monoclinic BeCuGaS3 (space group Cm), at the lattice parameters of BeCuGaSe3
functional: revPBE0+SOC
calculated electronic band gap: 2.60 eV

rhombohedral PtAg6 (space group R-3m)
functional: r2SCAN
calculated electronic band gap: 0.00 eV

orthorhombic NaLiCr2Se4 (space group Imma)
functional: r2SCAN
calculated electronic band gap: 0.95 eV

monoclinic Cu3O2F2 (space group P21/c)
functional: r²SCAN+U+rVV10
calculated electronic band gap: 1.73 eV

triclinic BaY2Si2O7F2 (space group P-1)
functional: HSE06
calculated electronic band gap: 6.93 eV

rhombohedral BiSbTe2S (space group R3m)
functional: HSE06
remark: without spin-orbit coupling
calculated electronic band gap: 0.64 eV

monoclinic KLiAgBr3 (space group P21/m)
functional: HSE06
calculated electronic band gap: 3.89 eV

triclinic TlCoFe2Br8 (space group P1)
functional: HSE06
calculated electronic band gap: 1.59 eV

trigonal NiRhF6 (space group P312)
functional: r²SCAN+U
calculated electronic band gap: 0.35 eV

orthorhombic Gd2Ti3Ge4 (space group Pnma)
functional: r2SCAN
calculated electronic band gap: 0.00 eV

monoclinic LiBe2BO4 (space group Pc)
functional: r²SCANh
calculated electronic band gap: 9.19 eV

orthorhombic MgFe2F6 (space group Pnnm)
functional: HSE06
calculated electronic band gap: 3.84 eV

cubic TiV3N4 (space group Pm-3m)
functional: HSE06
calculated electronic band gap: 0.00 eV

Y-type hexaferrite BaZnFe6O11
functional: HSE06
calculated electronic band gap: 2.64 eV

monoclinic Ba2LaTaO6 (space group C2/m)
functional: GW (G0W0 from r²SCAN)
calculated electronic band gap: 5.58 eV

orthorhombic GaAl5P3Bi3 (space group Pmm2)
functional: SCAN0
remark: doubtful
calculated electronic band gap: 0.76 eV